Calculated properties

According to r²SCAN, CsCr5Se8 in C2/m has a unit cell volume of 634.5 Å³, a number of atoms in the cell of 28 and a volume per atom of 22.66 Å³.
According to MACE-MPA-0 (machine-learned potential), the Y-Cu-Zn compound Y2Cu3Zn in #166 has a conventional cell volume (hexagonal axes, Z = 3) of 317.5 Å³ and a volume per atom of 17.64 Å³.
According to HSE06+D3(BJ), alpha-ZrNBr has a cell volume V of 123.8 Å³ and a number of atoms in the cell of 6.
According to GGA-PBEsol, Mo2ZrCN2 in I4/mmm has a cell volume (12 atoms) of 128.6 Å³.
According to r2SCAN+rVV10, Sn3As4 in P-3m1 has a conventional cell volume (Z = 1) of 193.6 Å³.
According to MACE-MPA-0 (machine-learned potential), VMo5Ge2 in P-4m2 has a cell volume V of 120.2 Å³, a number of atoms in the cell of 8 and a volume per atom of 15.02 Å³.
According to DFT-LDA, In2AlPAs2 in #8 has a conventional cell volume of 294.8 Å³ and a number of formula units Z of 2.
At the PET-OMat-S (machine-learned potential) level, In3NP2 in P3m1 shows a unit cell volume (6 atoms) of 136.9 Å³.
At the r²SCAN level, the sodium titanium oxide Na4Ti3O8 in #22 shows a unit cell volume of 660.6 Å³, a number of atoms in the cell of 60 and a volume per atom of 11.01 Å³.
According to SevenNet-l3i5 (machine-learned potential), NaYZn2Ga2 in P-3m1 has a cell volume of 129.0 Å³ and a number of formula units Z of 1.
According to MS-B86bl, TlSbF6 in #148 has a cell volume V (hexagonal axes, Z = 3) of 473.2 Å³ and a volume per atom of 19.72 Å³.
According to r2SCAN+rVV10, Cs3Tl3As2 in R-3m has a unit cell volume (hexagonal axes) of 882.0 Å³, a number of atoms in the cell of 24 and a volume per atom of 36.75 Å³.
At the GGA-PBEsol level, the Ag-Cu-Sn compound Ag2CuSn in #156 shows a unit cell volume of 69.99 Å³ and a number of atoms in the cell of 4.
At the HSE level, the Rh-Al-Cu compound RhAlCu2 in #25 shows a unit-cell volume (Z = 2) of 104.3 Å³.
At the GGA-PBEsol level, Mo2GeSi3 in #129 shows a cell volume V of 163.8 Å³ and a number of formula units Z of 2.
At the GGA-PBEsol level, the indium aluminum nitride In3AlN4 in #6 shows a unit cell volume (8 atoms) of 112.3 Å³.
At the r2SCAN+rVV10 level, the beryllium chromium oxide BeCrO4 in #152 shows a cell volume of 219.6 Å³ and a number of atoms in the cell of 18.
At the r²SCAN level, the Nb-Mn-Pd compound NbMn2Pd8 in #12 shows a cell volume (22 atoms) of 331.1 Å³.
According to EAM (force field), the Co-Cu compound CoCu in #187 has a cell volume (Z = 1) of 22.98 Å³.
At the r²SCAN level, Gd2SeCl4 in #15 shows a unit-cell volume of 700.3 Å³ and a number of atoms in the cell of 28.
According to PET-OMAD-S (machine-learned potential), In3AlAs2Sb2 in #156 has a cell volume of 239.0 Å³ and a number of atoms in the cell of 8.
According to r2SCAN+rVV10, Ni2AgAl3 in P4/mmm has a unit cell volume of 78.50 Å³ and a number of formula units Z of 1.
At the r²SCAN level, InAuSb2 in P-4m2 shows a volume of the unit cell (Z = 1) of 128.3 Å³.
At the r2SCAN+rVV10 level, the niobium aluminum carbide NbAl2C3 in #160 shows a cell volume (hexagonal axes, Z = 6) of 430.2 Å³.
According to SevenNet-l3i5 (machine-learned potential), the strontium manganese antimonide SrMn2Sb2 in #164 (remark: not the ground state) has a unit cell volume of 142.5 Å³ and a number of formula units Z of 1.
According to PET-OMAD-S (machine-learned potential), Li3BiS4 in I-42m has a unit cell volume (Z = 2) of 351.7 Å³.
At the r²SCAN level, the magnesium zinc oxide MgZn2O3 in #186 shows a unit cell volume of 141.7 Å³, a number of formula units Z of 2 and a volume per atom of 11.81 Å³.
At the DFT-LDA level, Mg3N2 in P-3m1 shows a cell volume (5 atoms) of 55.35 Å³ and a volume per atom of 11.07 Å³.
According to MACE-MPA-0+D3(BJ) (machine-learned potential), TeAsCl in #186 has a cell volume V of 167.8 Å³ and a number of formula units Z of 2.
According to r2SCAN+U+rVV10, the tungsten fluoride WF3 in #227 has a cell volume V of 1354 Å³, a number of formula units Z of 16 and a volume per atom of 21.16 Å³.
At the HSE level, PtO2 in Pa-3 shows a unit cell volume (12 atoms) of 116.7 Å³.
At the GGA-PBEsol level, the Mg-Bi compound MgBi in #187 shows a cell volume of 53.45 Å³, a number of atoms in the cell of 2 and a volume per atom of 26.72 Å³.